Simulation summary

crystal & symmetry & theory & result \\
\hline
Bi2 Cd1 Eu2 & Cmc21, no. 36 & r2SCAN+rVV10 & unit-cell volume (Z = 4) 648.2 Å³ \\
Cs3 I6 La1 & P42/m, no. 84 & DFT-r2SCAN & volume of the conventional unit cell (Z = 2) 1015 Å³ \\